{"formula": "K2Li(NH2)3", "sg": "P42/m, No. 84", "xc": "r²SCAN", "theoretical least direct gap [eV]": 2.79}